DFT results

Q: What does PBEsol+DMFT give for MoMnFeZn (F-43m)?
A: The electronic heat capacity coefficient is 31.716 mJ/(mol K²).

Task: estimate the DFT (r2SCAN) result for Au8Sn (Immm).
Answer: ΔE$_{hull}$ 41 meV/atom, E$_{coh}$ 3.39 eV/atom, N(E$_{F}$) 0.32 per eV per atom, γ$_{bare}$ 6.84 mJ/(mol K²), mass density 17.26 g/cm^3 and formation enthalpy with spin-orbit coupling 0.017 eV/atom

Task: estimate the PBEsol+DMFT result for CoIrNi$_{5}$Ru$_{5}$ (Imm2).
Answer: electronic heat capacity coefficient 77.39 mJ/(mol K²)

Q: What does DFT (r2SCAN) give for Au2CuAl (I-4m2)?
A: The ΔE$_{hull}$ is 18 meV/atom, the E$_{coh}$ is 3.83 eV/atom, the N(E$_{F}$) is 0.23 per eV per atom, the γ$_{bare}$ is 2.20 mJ/(mol K²), the mass density is 13.28 g/cm^3 and the formation enthalpy with spin-orbit coupling is -0.267 eV/atom.

Task: estimate the a learned potential, harmonic, at constant volume, on a structure that the potential relaxed and DFT didn't result for InSbS$_{3}$ (P2$_{1}$/m).
Answer: MLIP harmonic C$_{V}$(298 K) 116.5 J/(mol K)

Task: estimate the r2SCAN+rVV10 result for Mg$_{2}$GeI$_{6}$ (P$\bar{3}$1m).
Answer: phonon entropy S$_{ph}$(50 K) 81.9 J/(mol K), phonon entropy S$_{ph}$(100 K) 188.1 J/(mol K), phonon entropy S$_{ph}$(200 K) 325.8 J/(mol K), phonon entropy S$_{ph}$(298 K) 411.3 J/(mol K), phonon entropy S$_{ph}$(600 K) 566.1 J/(mol K) and phonon entropy S$_{ph}$(1000 K) 680.4 J/(mol K)

Task: estimate the PBEsol+DMFT result for AgCu2GaS4 (Pmn21) (-3% uniaxial strain along [001]).
Answer: electronic heat capacity coefficient 16.880 mJ/(mol K²)

Task: estimate the r2SCAN+rVV10, harmonic, at constant volume result for Al$_{2}$O$_{5}$C (P$\bar{1}$).
Answer: harmonic heat capacity C$_{V}$ at 298 K (r2SCAN) 116.8 J/(mol K)

Task: estimate the DFT (r2SCAN) result for TaW3 (Fm-3m).
Answer: 300 K volume 16.38 Å³ per atom, density at 300 K 18.56 g/cm^3, bulk modulus K$_{0}$ in the static approximation 290 GPa, bulk modulus (0 K) 289 GPa, bulk modulus (300 K) 286 GPa and heat capacity at constant pressure (T = 300 K) 96.4 J/(mol K)

Task: estimate the DFT (r2SCAN) result for Fe$_{5}$B$_{3}$ (I4/mcm).
Answer: ΔE$_{hull}$ 12 meV/atom, E$_{coh}$ 5.48 eV/atom, N(E$_{F}$) 0.46 per eV per atom, γ$_{bare}$ 8.56 mJ/(mol K²) and mass density 7.22 g/cm^3

Q: What does DFT (r2SCAN) give for Ag2Au6Zn (P42/mnm)?
A: The ΔE$_{hull}$ is 17 meV/atom, the E$_{coh}$ is 3.17 eV/atom, the N(E$_{F}$) is 0.27 per eV per atom, the γ$_{bare}$ is 5.67 mJ/(mol K²), the mass density is 15.81 g/cm^3 and the formation enthalpy with spin-orbit coupling is -0.088 eV/atom.

Task: estimate the r2SCAN+rVV10 result for VCoTe2 (Cmce).
Answer: ΔE$_{hull}$ 115 meV/atom, E$_{coh}$ 4.03 eV/atom, N(E$_{F}$) 0.37 per eV per atom, γ$_{bare}$ 3.48 mJ/(mol K²), mass density 6.80 g/cm^3 and formation enthalpy with spin-orbit coupling -0.289 eV/atom

Q: What does r2SCAN+rVV10 give for Na4MnSc3Te8 (R-3m)?
A: The ΔE$_{hull}$ is 20 meV/atom, the E$_{coh}$ is 3.76 eV/atom, the N(E$_{F}$) is 0.22 per eV per atom, the γ$_{bare}$ is 8.3 mJ/(mol K²), the mass density is 4.82 g/cm^3 and the formation enthalpy with spin-orbit coupling is -1.216 eV/atom.

Task: estimate the DFT (r2SCAN) result for Cu$_{4}$Si (Imma).
Answer: ΔE$_{hull}$ 88 meV/atom, E$_{coh}$ 4.04 eV/atom, N(E$_{F}$) 0.27 per eV per atom, γ$_{bare}$ 3.20 mJ/(mol K²) and mass density 8.01 g/cm^3
Experimentally, Cu4Si (phase not stated) has a density of 7.53 g/cm³.

Task: estimate the PBEsol+DMFT at 600 K with a fixed double counting result for HgNi$_{2}$Tm$_{6}$ (Immm) (remark: 4f levels left out).
Answer: smaller of the magnetic-ion shares of the valence and conduction band edge states in DMFT, taken as 0 when no gap exists or a wide band sets it 0.00 % and electronic heat capacity coefficient by DMFT 19.98 mJ/(mol K²)

Task: estimate the PBEsol+DMFT result for InCoSc$_{3}$ (P6$_{3}$/mmc) (-0.8% uniaxial strain parallel to [1$\bar{1}$00]).
Answer: electronic heat capacity coefficient 13.490 mJ/(mol K²)

Task: estimate the DFT (r2SCAN) result for Ag$_{4}$Ca$_{2}$Ba (Immm).
Answer: ΔE$_{hull}$ 17 meV/atom, E$_{coh}$ 2.81 eV/atom, N(E$_{F}$) 0.43 per eV per atom, γ$_{bare}$ 7.14 mJ/(mol K²) and mass density 5.49 g/cm^3

Task: estimate the r2SCAN+rVV10 result for ZnCoLa$_{2}$Sb (P4/mmm).
Answer: ΔE$_{hull}$ 150 meV/atom, E$_{coh}$ 4.19 eV/atom, N(E$_{F}$) 0.32 per eV per atom, γ$_{bare}$ 3.75 mJ/(mol K²), mass density 6.97 g/cm^3 and formation enthalpy with spin-orbit coupling -0.600 eV/atom

Q: What does DFT (r2SCAN) give for Al$_{2}$GeS (I$\bar{4}$2d)?
A: The heat capacity C$_{v}$ at 50 K is 18.0 J/(mol K), the heat capacity C$_{v}$ at 100 K is 44.0 J/(mol K), the heat capacity C$_{v}$ at 200 K is 75.6 J/(mol K), the heat capacity C$_{v}$ at 298 K is 87.2 J/(mol K), the heat capacity C$_{v}$ at 600 K is 96.4 J/(mol K) and the heat capacity C$_{v}$ at 1000 K is 98.4 J/(mol K).

Q: What does DFT (r2SCAN) give for TiCu4Al (Cmmm)?
A: The ΔE$_{hull}$ is 4 meV/atom, the E$_{coh}$ is 4.20 eV/atom, the N(E$_{F}$) is 0.31 per eV per atom, the γ$_{bare}$ is 4.38 mJ/(mol K²) and the mass density is 7.20 g/cm^3.

Task: estimate the PBEsol+DMFT result for NbLaP$_{2}$ (R$\bar{3}$m) (lattice parameters set to LaHfP$_{2}$ values).
Answer: electronic heat capacity coefficient 4.496 mJ/(mol K²)

Task: estimate the DFT (r2SCAN) result for SnIn$_{2}$Ag (P$\bar{3}$m1).
Answer: ΔE$_{hull}$ 97 meV/atom, E$_{coh}$ 2.68 eV/atom, N(E$_{F}$) 0.43 per eV per atom, γ$_{bare}$ 4.08 mJ/(mol K²), mass density 7.34 g/cm^3 and formation enthalpy with spin-orbit coupling 0.047 eV/atom

Q: What does r2SCAN+rVV10 give for glassy SiO$_{2}$-ZrO$_{2}$-Al$_{2}$O$_{3}$ (molar ratio 79.6:15.7:4.7) (remark: a learned potential made the glass; the cells have voids)?
A: The vibrational entropy S$_{vib}$ at 300 K is 1.80 k_B per atom and the zero-point energy is 98.1 meV/atom.

Q: What does DFT (r2SCAN) give for AlPt$_{2}$Ba$_{2}$ (C2/c)?
A: The ΔE$_{hull}$ is 51 meV/atom, the E$_{coh}$ is 4.66 eV/atom, the N(E$_{F}$) is 0.25 per eV per atom, the γ$_{bare}$ is 2.90 mJ/(mol K²), the mass density is 8.77 g/cm^3 and the formation enthalpy with spin-orbit coupling is -0.827 eV/atom.

Q: What does DFT (r2SCAN) give for Ga$_{2}$CaBaSi$_{2}$ (P6$_{3}$/mmc)?
A: The ΔE$_{hull}$ is 5 meV/atom, the E$_{coh}$ is 3.73 eV/atom, the N(E$_{F}$) is 0.37 per eV per atom, the γ$_{bare}$ is 5.28 mJ/(mol K²) and the mass density is 4.29 g/cm^3.

Q: What does DFT (r2SCAN) give for IrNiCr (Imm2)?
A: The ΔE$_{hull}$ is 77 meV/atom, the E$_{coh}$ is 5.18 eV/atom, the N(E$_{F}$) is 0.73 per eV per atom, the γ$_{bare}$ is 5.19 mJ/(mol K²), the mass density is 13.44 g/cm^3 and the formation enthalpy with spin-orbit coupling is -0.095 eV/atom.

Q: What does DFT (r2SCAN) give for SnCr$_{3}$N (P$\bar{4}$m2)?
A: The phonon entropy S$_{ph}$(50 K) is 12.0 J/(mol K), the phonon entropy S$_{ph}$(100 K) is 43.5 J/(mol K), the phonon entropy S$_{ph}$(200 K) is 100.0 J/(mol K), the phonon entropy S$_{ph}$(298 K) is 141.5 J/(mol K), the phonon entropy S$_{ph}$(600 K) is 222.5 J/(mol K) and the phonon entropy S$_{ph}$(1000 K) is 284.5 J/(mol K).

Task: estimate the DFT (r2SCAN) result for pentlandite-type FeCo$_{8}$S$_{8}$.
Answer: ΔE$_{hull}$ 76 meV/atom, E$_{coh}$ 4.31 eV/atom, N(E$_{F}$) 0.34 per eV per atom, γ$_{bare}$ 13.8 mJ/(mol K²) and mass density 5.72 g/cm^3

Task: estimate the DFT (r2SCAN) result for Zn$_{3}$Co$_{4}$ (I4/mmm).
Answer: ΔE$_{hull}$ 58 meV/atom, E$_{coh}$ 3.32 eV/atom, N(E$_{F}$) 0.50 per eV per atom, γ$_{bare}$ 8.19 mJ/(mol K²) and mass density 8.62 g/cm^3

Q: What does PET-OMat, harmonic, at constant volume, on a structure that the potential relaxed and DFT didn't give for Ba2CaMnSe4 (P21/m)?
A: The MLIP harmonic C$_{V}$(298 K) is 193.6 J/(mol K).

Task: estimate the r2SCAN+rVV10 result for cesium tetrachlorocuprate (Cs2CuCl4) (Pnma).
Answer: phonon entropy S$_{ph}$(50 K) 72.1 J/(mol K), phonon entropy S$_{ph}$(100 K) 151.2 J/(mol K), phonon entropy S$_{ph}$(200 K) 254.8 J/(mol K), phonon entropy S$_{ph}$(298 K) 319.9 J/(mol K), phonon entropy S$_{ph}$(600 K) 439.6 J/(mol K) and phonon entropy S$_{ph}$(1000 K) 528.5 J/(mol K)

Task: estimate the PBEsol+DMFT result for Fe$_{2}$YSiP (I4mm).
Answer: electronic heat capacity coefficient 7.400 mJ/(mol K²)